First-principles data

rhombohedral Al4PAsSb2 (R3m, No. 160) ([1-100]–[11-20] shear strain: +3.6%) was studied in HSE06, where its wavenumber of the lowest-lying optical phonon at the Brillouin zone centre (negative if imaginary) equals 46.76 1/cm.

rhombohedral divanadium trioxide (under biaxial strain of -1% in the (11-20) plane) was studied in PBEsol, where its wavenumber of the lowest-lying optical phonon at the Brillouin zone centre (negative if imaginary) equals 222.7 1/cm.